Simulation summary

Q: What does r2SCAN+U give for magnesium manganese iron oxide (Mg6MnFeO8) (space group P4/mmm, no. 123)?
A: The shortest Fe–O bond length is 2.07 Å, the shortest Mg–O bond length is 2.10 Å and the shortest Mn–O bond length is 2.14 Å.